{"formula": "diamond cubic Si", "sg": "Fd-3m", "case": "N on Si's site next to interstitial Ni", "xc": "HSE06", "remark": "the host may rearrange around N_Si–Ni_i(0)", "net magnetic moment of the defect with charge 0 [μB]": 1}
{"formula": "MgNi4Ga3", "sg": "R-3m, No. 166", "case": "under 4 GPa pressure", "xc": "r2SCAN", "electronic density of states near the Fermi level (within about 0.2 eV) [states/eV per atom]": 0.419}
{"formula": "CoAu8", "sg": "I4/mmm, No. 139", "xc": "r2SCAN", "N(EF) including spin-orbit coupling [per eV per atom]": 0.31}
{"formula": "HfPd5Bi2", "sg": "I4/mmm", "xc": "r2SCAN", "density ρ [g cm⁻³]": 11.22, "decomposition energy (negative if stable) [meV per atom]": 26, "DOS at EF [per eV per atom]": 0.30}
{"formula": "chalcopyrite GaAlAs2", "sg": "I-42d, No. 122", "case": "missing arsenic atom", "xc": "r2SCAN with HSE06 band edges", "remark": "further charges may be stable", "zero-phonon transition energy for electron capture by the q = +1 defect [eV]": 1.04, "lattice reorganization energy λ (e⁻ capture, initial q = +1) [eV]": 0.45, "⟨ħω⟩ (e⁻ capture, initial q = +1) [meV]": 16, "lower bound on the Huang–Rhys factor S for electron capture in charge state +1": 27.7, "classical barrier height Eb for radiationless electron capture at defect charge +1 [eV]": 0.20, "photoluminescence peak energy for radiative recombination of a conduction-band electron with the defect in charge state +1 [eV]": 0.59}
{"formula": "W5Mn", "sg": "Cmmm, No. 65", "xc": "r2SCAN with spin–orbit coupling", "orbital moment per Mn atom (M ∥ a) [μB]": 0.099, "Mn orbital moment for magnetization along the b axis [μB]": 0.080}
{"formula": "CaRh4In8", "sg": "I4/mmm, No. 139", "xc": "r2SCAN", "reflection dip wavelength λ_dip [nm]": 460, "reflectivity at the dip [%]": 39}
{"formula": "Ba3In2Ga2", "sg": "C2/m, No. 12", "xc": "r2SCAN", "electron occupation of the 5p subshell per barium atom": 6.0, "occupied Ba 5p band center relative to the Fermi level [eV]": -14.06, "electron occupation of the 5s subshell per indium atom": 1.5, "occupied In 5s band center relative to the Fermi level [eV]": -5.04, "electron occupation of the 5p subshell per indium atom": 2.7, "occupied In 5p band center relative to the Fermi level [eV]": -1.26}
{"formula": "LiRh(CO3)2", "sg": "R-3, No. 148", "xc": "r2SCAN shifted to the HSE06 gap", "optical absorption edge at 1 μm⁻¹ (direct transitions only) [eV]": 4.03, "computed absorption onset relative to the band gap [eV]": 0.11, "optical absorption edge at 10 μm⁻¹ (direct transitions only) [eV]": 4.30, "α_dir(589 nm) [per μm]": 0.00, "ideal solar cell efficiency for a 0.5 μm thick absorber with direct absorption only [%]": 0.0}
{"formula": "Y3Pd3In2Sn", "sg": "Amm2, No. 38", "xc": "r2SCAN", "minimum Pd–Sn interatomic distance [Å]": 2.74, "minimum Pd–In interatomic distance [Å]": 2.78, "minimum Y–Pd interatomic distance [Å]": 3.01}
{"formula": "Ca7NbSi2N9 (101)", "sg": "P2_1/m, No. 11", "case": "top layer N, then Ca, from the bulk band edges", "xc": "HSE06", "surface ionisation energy [eV]": 4.10}
{"formula": "La2Pt6AlSi", "sg": "Pmmn, No. 59", "xc": "r2SCAN", "imaginary part of the interband dielectric function at 0.5 eV": 86, "imaginary part of the interband dielectric function at 0.75 eV": 47, "imaginary part of the interband dielectric function at 1 eV": 28, "imaginary part of the interband dielectric function at 1.25 eV": 23, "imaginary part of the interband dielectric function at 1.5 eV": 22, "imaginary part of the interband dielectric function at 2 eV": 18}
{"formula": "MgAu4Zn2Al", "sg": "R-3m, No. 166", "xc": "SG4", "computed energy gap [eV]": 0.00}
{"formula": "kroehnkite Na2Cu(SO4)2·2H2O", "xc": "r2SCAN+U", "mean Cu spin moment together with the spin it induces in its surroundings [μB]": 1}
{"formula": "BaBi2O4", "sg": "R-3m, No. 166", "case": "hole carriers", "xc": "HSE06 with spin–orbit coupling", "thermoelectric power (TEP) at 900 K with doping of 1e+18 per cubic centimetre [μV K⁻¹]": 723, "thermoelectric power (TEP) at 900 K with doping of 1e+19 per cubic centimetre [μV K⁻¹]": 524, "thermoelectric power (TEP) at 900 K with doping of 1e+20 per cubic centimetre [μV K⁻¹]": 327, "thermoelectric power (TEP) at 900 K with doping of 1e+21 per cubic centimetre [μV K⁻¹]": 144}
{"formula": "Zr3SiO8", "sg": "I-42m", "xc": "HSE06", "computed energy gap [eV]": 5.66}
{"formula": "SrZnGaGe2", "sg": "I-4m2, No. 119", "xc": "r2SCAN", "worst-axis resistivity scaling figure of merit ρ0 × λ [×10⁻¹⁶ Ω m²]": 40.8}
{"formula": "Ta2Pd3S8", "sg": "Pbam, No. 55", "case": "temperature: 300 K", "xc": "r2SCAN", "median speed of the phonons responsible for heat conduction along the hardest heat-flow direction [km/s]": 1.3, "median relaxation time τ of the heat carriers in the most thermally resistive direction [ps]": 83}
{"formula": "Hf2CoCu3Al2", "sg": "P3m1, No. 156", "xc": "r2SCAN", "shear elastic modulus [GPa]": 82.0, "elastic modulus [GPa]": 207, "negative ratio of transverse to axial strain": 0.26, "density ρ [g cm⁻³]": 9.25, "B [GPa]": 144, "universal anisotropy factor AU": 0.02}
{"formula": "columbium (Nb)", "sg": "P6_3/mmc, No. 194", "experiment": "Nb (Im-3m): band gap = 0 eV (a metal, no gap)", "xc": "HSE06", "computed energy gap [eV]": 0.00}
{"formula": "YScV2Ge2", "sg": "P4/nmm, No. 129", "xc": "r2SCAN", "net spin moment [μB/atom]": 0.00}
{"formula": "NdCrTeO6", "sg": "P-31c, No. 163", "xc": "r2SCAN+U", "K/μ": 2.21, "longitudinal speed of sound [km/s]": 6.45, "sound velocity vT (shear mode) [km/s]": 3.43, "average sound speed v_avg [km/s]": 3.83, "Debye temperature TD [K]": 484, "minimum lattice contribution to the thermal conductivity [W/(m K)]": 1.3}
{"formula": "Ti6Pd5Sn", "sg": "Immm", "xc": "r2SCAN", "Ti spin moment magnitude (with SOC) [μB]": 0.70}
{"formula": "InGa3P2Sb2", "sg": "Cmm2, No. 35", "case": "ordered P1 structure", "xc": "SCAN0", "computed energy gap [eV]": 1.29}